Calculated properties

r2SCAN meta-GGA predicts that Ba$_{4}$SrSn$_{3}$O$_{12}$ (Im$\bar{3}$m) has a second-order elastic constant C$_{11}$ of 229 GPa, a second-order elastic constant C$_{12}$ of 59.1 GPa and a second-order elastic constant C$_{44}$ of 41.5 GPa.
r2SCAN meta-GGA gives Y3InS6 (Pnnm) a second-order elastic constant C$_{44}$ of 41.3 GPa, a second-order elastic constant C$_{55}$ of 40.1 GPa and a second-order elastic constant C$_{66}$ of 39.0 GPa.
r2SCAN+rVV10 predicts that AgS$_{4}$ (C2/m) has a second-order elastic constant C$_{11}$ of 39.6 GPa, a second-order elastic constant C$_{12}$ of 18.7 GPa, a second-order elastic constant C$_{13}$ of 38.9 GPa, a second-order elastic constant C$_{22}$ of 60.6 GPa, a second-order elastic constant C$_{23}$ of 31.2 GPa and a second-order elastic constant C$_{33}$ of 80.1 GPa.
r2SCAN meta-GGA gives MgAl (P4/mmm) a second-order elastic constant C$_{11}$ of 108 GPa, a second-order elastic constant C$_{12}$ of 29.4 GPa, a second-order elastic constant C$_{13}$ of 40.5 GPa, a second-order elastic constant C$_{33}$ of 108 GPa, a second-order elastic constant C$_{44}$ of 37.1 GPa and a second-order elastic constant C$_{66}$ of 39.9 GPa.
r2SCAN meta-GGA predicts that Ta$_{4}$GeC$_{2}$ (Cmcm) has a second-order elastic constant C$_{44}$ of 71.1 GPa, a second-order elastic constant C$_{55}$ of 160 GPa and a second-order elastic constant C$_{66}$ of 188 GPa.
r2SCAN meta-GGA gives ScW$_{2}$Mo$_{8}$ (C2/m) a second-order elastic constant C$_{44}$ of 92.0 GPa, a second-order elastic constant C$_{55}$ of 103 GPa, a second-order elastic constant C$_{66}$ of 95.6 GPa, a second-order elastic constant C$_{15}$ of -16.8 GPa, a second-order elastic constant C$_{25}$ of -2.4 GPa and a second-order elastic constant C$_{35}$ of 15.0 GPa.
r2SCAN meta-GGA predicts that MgCdS$_{2}$ (Pna2$_{1}$) has a second-order elastic constant C$_{44}$ of 16.8 GPa, a second-order elastic constant C$_{55}$ of 16.7 GPa and a second-order elastic constant C$_{66}$ of 18.1 GPa.
r2SCAN+rVV10 predicts that CrNb$_{2}$S$_{6}$ (C2/m) has a second-order elastic constant C$_{11}$ of 44.6 GPa, a second-order elastic constant C$_{12}$ of 19.2 GPa, a second-order elastic constant C$_{13}$ of 40.7 GPa, a second-order elastic constant C$_{22}$ of 157 GPa, a second-order elastic constant C$_{23}$ of 21.0 GPa and a second-order elastic constant C$_{33}$ of 65.7 GPa.
r2SCAN+rVV10 predicts that Y$_{5}$SnBi$_{4}$ (I4/m) has a second-order elastic constant C$_{11}$ of 127 GPa, a second-order elastic constant C$_{12}$ of 34.6 GPa, a second-order elastic constant C$_{13}$ of 18.7 GPa, a second-order elastic constant C$_{33}$ of 144 GPa, a second-order elastic constant C$_{44}$ of 16.8 GPa and a second-order elastic constant C$_{66}$ of 33.5 GPa.
r2SCAN+U predicts that SrMgMn(PO$_{4}$)$_{2}$ (P$\bar{1}$) has a second-order elastic constant C$_{11}$ of 160 GPa, a second-order elastic constant C$_{12}$ of 71.2 GPa, a second-order elastic constant C$_{13}$ of 54.1 GPa, a second-order elastic constant C$_{22}$ of 82.0 GPa, a second-order elastic constant C$_{23}$ of 71.3 GPa and a second-order elastic constant C$_{33}$ of 140 GPa.
r2SCAN meta-GGA predicts that Gd3Si2O6Cl5 (C2/m) has a second-order elastic constant C$_{44}$ of 15.2 GPa, a second-order elastic constant C$_{55}$ of 39.5 GPa, a second-order elastic constant C$_{66}$ of 17.3 GPa, a second-order elastic constant C$_{15}$ of -2.0 GPa, a second-order elastic constant C$_{25}$ of -2.5 GPa and a second-order elastic constant C$_{35}$ of 0.3 GPa.
r2SCAN meta-GGA predicts that Ba2Sr3Ga5Sn (P-6m2) has a second-order elastic constant C$_{11}$ of 67.0 GPa, a second-order elastic constant C$_{12}$ of 26.1 GPa, a second-order elastic constant C$_{13}$ of 19.3 GPa, a second-order elastic constant C$_{33}$ of 71.8 GPa and a second-order elastic constant C$_{44}$ of 27.7 GPa.
r2SCAN+rVV10 predicts that C$_{7}$H$_{11}$MnN$_{5}$O$_{7}$ (P$\bar{1}$) has a second-order elastic constant C$_{45}$ of 0.7 GPa, a second-order elastic constant C$_{46}$ of -1.6 GPa and a second-order elastic constant C$_{56}$ of -0.9 GPa.
r2SCAN+rVV10 predicts that Sr$_{2}$ZrTe$_{4}$ (Pbam) has a second-order elastic constant C$_{44}$ of 20.8 GPa, a second-order elastic constant C$_{55}$ of 26.3 GPa and a second-order elastic constant C$_{66}$ of 20.8 GPa.
r2SCAN meta-GGA predicts that α-elemental uranium has a second-order elastic constant C$_{44}$ of 159 GPa, a second-order elastic constant C$_{55}$ of 148 GPa and a second-order elastic constant C$_{66}$ of 113 GPa.
r2SCAN meta-GGA predicts that CaIn (Pm$\bar{3}$m) has a second-order elastic constant C$_{11}$ of 47.4 GPa, a second-order elastic constant C$_{12}$ of 33.3 GPa and a second-order elastic constant C$_{44}$ of 40.2 GPa.